First-principles data

Q: What does PBEsol+DMFT give for a slab cut parallel to the (100) plane of V₄N₃ (≈8-Å-thick layer)?
A: The electronic heat capacity coefficient γ is 15.330 mJ/(mol K²).